Simulation summary

rev-vdW-DF2 run on tin selenide (SnSe) [F-43m] finished: unit cell volume (8 atoms) = 304.5 Å³
r2SCAN meta-GGA run on tin iridium telluride Sn₃Ir₂Te₃ [R-3] finished: unit cell volume (hexagonal axes) = 1254 Å³, number of formula units Z = 6, volume per atom = 26.13 Å³
DFT (PBEsol) run on rock-salt cesium bromide [Fm-3m] finished: unit cell volume (8 atoms) = 373.3 Å³, volume per atom = 46.66 Å³
r2SCAN+rVV10 run on SrCaPdZn [R3m] finished: unit cell volume (hexagonal axes, 12 atoms) = 365.4 Å³, volume per atom = 30.45 Å³
DFT-LDA run on anti-La2O3-type Mg₃Sb₂ finished: unit cell volume = 124.4 Å³, number of atoms in the cell = 5, volume per atom = 24.87 Å³
PET-OMAD-S+D3(BJ) (machine-learned potential) run on Hg2TeS [P1] finished: unit cell volume = 295.5 Å³, number of formula units Z = 3
r2SCAN meta-GGA run on Mn4Ni4Pt5 [I4/m] finished: unit cell volume (26 atoms) = 353.3 Å³
r2SCAN meta-GGA run on potassium chlorate (KClO₃) [Pnma] finished: unit cell volume = 340.8 Å³, number of formula units Z = 4, volume per atom = 17.04 Å³
r2SCAN+rVV10 run on Ga₂ZnPo₄ [P-42m] finished: unit cell volume = 229.2 Å³, number of formula units Z = 1, volume per atom = 32.75 Å³
DFT-LDA run on SiGe [P-6m2] finished: unit cell volume = 82.34 Å³, number of formula units Z = 2, volume per atom = 20.59 Å³
r2SCAN meta-GGA run on intermetallic Zr₁₂TiZn₃ [P4/mmm] finished: unit cell volume = 333.9 Å³, number of formula units Z = 1
DFT (PBEsol) run on hafnium niobium titanium oxide Hf₂NbTiO₈ [P-42m] (remark: doubtful: the cells may be in different spin or electronic states, so their differences needn't come from the stated change) finished: unit cell volume = 125.5 Å³, number of atoms in the cell = 12
r2SCAN meta-GGA run on barium molybdenum selenide BaMoSe₃ [Pm-3m] finished: unit cell volume (5 atoms) = 128.1 Å³
r2SCAN meta-GGA run on barium titanium oxide Ba₃Ti₂O₆ [I4/mmm] finished: unit cell volume (22 atoms) = 345.6 Å³, volume per atom = 15.71 Å³
PET-OMAD-S (machine-learned potential) run on Ca4PdPt3In2 [P1] finished: unit cell volume (10 atoms) = 221.5 Å³
r2SCAN meta-GGA run on tantalum selenide Ta₂Se₅ [C2/c] finished: unit cell volume = 696.3 Å³, number of formula units Z = 4